Computed values

Within r2SCAN meta-GGA, ThRu2SiC (Cmcm, no. 63) is found to have a main component Vzz of the EFG tensor at Th of -10.5 ×10²¹ V/m², an EFG asymmetry parameter η at the Th site of 0.25, an absolute value of eQV_zz/h at the thorium nucleus of 789 MHz, a highest-frequency Th NQR line of 234 MHz, a main component Vzz of the EFG tensor at Ru of -5.27 ×10²¹ V/m² and an EFG asymmetry parameter η at the Ru site of 0.54. SrAg2ZnIn (Imm2, no. 44) was studied in r2SCAN meta-GGA, where its main component Vzz of the EFG tensor at Sr equals -1.53 ×10²¹ V/m², its EFG asymmetry parameter η at the Sr site equals 0.82, its absolute value of eQV_zz/h at the strontium nucleus equals 11.3 MHz, its highest-frequency Sr NQR line equals 1.78 MHz, its main component Vzz of the EFG tensor at Zn equals 2.43 ×10²¹ V/m² and its EFG asymmetry parameter η at the Zn site equals 0.47. VP3 (Imm2, no. 44) was studied in r2SCAN meta-GGA, where its main component Vzz of the EFG tensor at V equals -2.06 ×10²¹ V/m², its EFG asymmetry parameter η at the V site equals 0.98, its absolute value of eQV_zz/h at the vanadium nucleus equals 2.59 MHz and its highest-frequency V NQR line equals 0.498 MHz. La2AgZn2 (C2/m, no. 12) was studied in r2SCAN meta-GGA, where its main component Vzz of the EFG tensor at Ag equals 11.4 ×10²¹ V/m² and its EFG asymmetry parameter η at the Ag site equals 0.28. Within r2SCAN meta-GGA, Sc4PdAg2Ga (R-3m) is found to have a main component Vzz of the EFG tensor at Ga of -1.05 ×10²¹ V/m², an EFG asymmetry parameter η at the Ga site of 0.00, an absolute value of eQV_zz/h at the gallium nucleus of 4.32 MHz and a highest-frequency Ga NQR line of 2.16 MHz. Within r2SCAN meta-GGA, Pd4P (I41/a, no. 88) is found to have a main component Vzz of the EFG tensor at P of 0.73 ×10²¹ V/m² and an EFG asymmetry parameter η at the P site of 0.00. Within r2SCAN+rVV10, BaLuAgTe3 (Cmcm) is found to have a main component Vzz of the EFG tensor at Lu of 4.70 ×10²¹ V/m², an EFG asymmetry parameter η at the Lu site of 0.56, an absolute value of eQV_zz/h at the lutetium nucleus of 397 MHz and a highest-frequency Lu NQR line of 82.2 MHz. Cs3KTl2H6 (P-3m1, no. 164) was studied in r2SCAN+rVV10, where its main component Vzz of the EFG tensor at H equals 0.38 ×10²¹ V/m², its EFG asymmetry parameter η at the H site equals 0.07, its absolute value of eQV_zz/h at the hydrogen nucleus equals 0.026 MHz and its highest-frequency H NQR line equals 0.020 MHz. Ba3Ag2Sn4 (C2/m, no. 12) was studied in r2SCAN meta-GGA, where its main component Vzz of the EFG tensor at Ag equals 10.5 ×10²¹ V/m² and its EFG asymmetry parameter η at the Ag site equals 0.05. CsAgSrBr4 (P21/m, no. 11) was studied in r2SCAN+rVV10, where its main component Vzz of the EFG tensor at Cs equals -5.68 ×10²¹ V/m², its EFG asymmetry parameter η at the Cs site equals 0.08, its absolute value of eQV_zz/h at the cesium nucleus equals 0.471 MHz, its highest-frequency Cs NQR line equals 0.101 MHz, its main component Vzz of the EFG tensor at Ag equals -3.21 ×10²¹ V/m² and its EFG asymmetry parameter η at the Ag site equals 0.49. Within r2SCAN+rVV10, TlCu2BrCl2 (P21/m, no. 11) is found to have a main component Vzz of the EFG tensor at Br of 17.9 ×10²¹ V/m², an EFG asymmetry parameter η at the Br site of 0.38, an absolute value of eQV_zz/h at the bromine nucleus of 133 MHz and a highest-frequency Br NQR line of 68.3 MHz. Within r2SCAN meta-GGA, ZnGaON (Pmc21, no. 26) is found to have a main component Vzz of the EFG tensor at N of 1.40 ×10²¹ V/m², an EFG asymmetry parameter η at the N site of 0.79, an absolute value of eQV_zz/h at the nitrogen nucleus of 0.692 MHz and a highest-frequency N NQR line of 0.655 MHz. CaLa2O4 (Pnma) was studied in r2SCAN meta-GGA, where its main component Vzz of the EFG tensor at Ca equals 2.55 ×10²¹ V/m², its EFG asymmetry parameter η at the Ca site equals 0.10, its absolute value of eQV_zz/h at the calcium nucleus equals 2.52 MHz and its highest-frequency Ca NQR line equals 0.539 MHz. BiZn2VO6 (P-1) was studied in r2SCAN meta-GGA, where its main component Vzz of the EFG tensor at Bi equals -54.4 ×10²¹ V/m², its EFG asymmetry parameter η at the Bi site equals 0.72, its absolute value of eQV_zz/h at the bismuth nucleus equals 555 MHz, its highest-frequency Bi NQR line equals 88.5 MHz, its main component Vzz of the EFG tensor at V equals -1.15 ×10²¹ V/m² and its EFG asymmetry parameter η at the V site equals 0.94. Within r2SCAN+rVV10, C6H5O2N (P-1) is found to have a main component Vzz of the EFG tensor at N of -7.72 ×10²¹ V/m², an EFG asymmetry parameter η at the N site of 0.26, an absolute value of eQV_zz/h at the nitrogen nucleus of 3.82 MHz and a highest-frequency N NQR line of 3.11 MHz. Within r2SCAN meta-GGA, YZn11Ga (C2/m, no. 12) is found to have a main component Vzz of the EFG tensor at Y of 1.55 ×10²¹ V/m², an EFG asymmetry parameter η at the Y site of 0.31, a main component Vzz of the EFG tensor at Ga of -2.35 ×10²¹ V/m², an EFG asymmetry parameter η at the Ga site of 0.39, an absolute value of eQV_zz/h at the gallium nucleus of 9.72 MHz and a highest-frequency Ga NQR line of 4.98 MHz. AuTeBr8 (P-1, no. 2) was studied in r2SCAN+rVV10, where its main component Vzz of the EFG tensor at Te equals -16.0 ×10²¹ V/m² and its EFG asymmetry parameter η at the Te site equals 0.14. Within r2SCAN+rVV10, CsVH2Cl8 (C2/m, no. 12) is found to have a main component Vzz of the EFG tensor at Cs of 6.42 ×10²¹ V/m², an EFG asymmetry parameter η at the Cs site of 0.64, an absolute value of eQV_zz/h at the cesium nucleus of 0.533 MHz, a highest-frequency Cs NQR line of 0.109 MHz, a main component Vzz of the EFG tensor at V of -0.65 ×10²¹ V/m² and an EFG asymmetry parameter η at the V site of 0.83. Within r2SCAN+U+rVV10, CsPbMnCl6 (P1, no. 1) is found to have a main component Vzz of the EFG tensor at Mn of -2.27 ×10²¹ V/m², an EFG asymmetry parameter η at the Mn site of 0.22, an absolute value of eQV_zz/h at the manganese nucleus of 18.1 MHz and a highest-frequency Mn NQR line of 5.38 MHz. MgCuP (P-62m) was studied in r2SCAN meta-GGA, where its main component Vzz of the EFG tensor at Mg equals -0.11 ×10²¹ V/m², its absolute value of eQV_zz/h at the magnesium nucleus equals 0.524 MHz, its highest-frequency Mg NQR line equals 0.157 MHz, its main component Vzz of the EFG tensor at Cu equals 1.93 ×10²¹ V/m² and its EFG asymmetry parameter η at the Cu site equals 0.11. Within r2SCAN+rVV10, C7H8Cl3N (P21/c) is found to have a main component Vzz of the EFG tensor at N of 2.24 ×10²¹ V/m², an EFG asymmetry parameter η at the N site of 0.13, an absolute value of eQV_zz/h at the nitrogen nucleus of 1.11 MHz and a highest-frequency N NQR line of 0.865 MHz. SrPdP2O7 (Imma, no. 74) was studied in r2SCAN meta-GGA, where its main component Vzz of the EFG tensor at Sr equals -6.59 ×10²¹ V/m², its EFG asymmetry parameter η at the Sr site equals 0.38, its absolute value of eQV_zz/h at the strontium nucleus equals 48.6 MHz, its highest-frequency Sr NQR line equals 8.00 MHz, its main component Vzz of the EFG tensor at P equals 5.01 ×10²¹ V/m² and its EFG asymmetry parameter η at the P site equals 0.71. BaRu2Sn2B (P4/mmm, no. 123) was studied in r2SCAN meta-GGA, where its main component Vzz of the EFG tensor at Ba equals -6.37 ×10²¹ V/m², its EFG asymmetry parameter η at the Ba site equals 0.00, its absolute value of eQV_zz/h at the barium nucleus equals 36.3 MHz, its highest-frequency Ba NQR line equals 18.2 MHz, its main component Vzz of the EFG tensor at Ru equals 3.96 ×10²¹ V/m² and its EFG asymmetry parameter η at the Ru site equals 0.86. RbCeO(AsO4) (C2/c, no. 15) was studied in r2SCAN meta-GGA, where its main component Vzz of the EFG tensor at Rb equals -5.20 ×10²¹ V/m², its EFG asymmetry parameter η at the Rb site equals 0.74, its absolute value of eQV_zz/h at the rubidium nucleus equals 16.8 MHz, its highest-frequency Rb NQR line equals 9.13 MHz, its main component Vzz of the EFG tensor at Ce equals 22.7 ×10²¹ V/m² and its EFG asymmetry parameter η at the Ce site equals 0.73.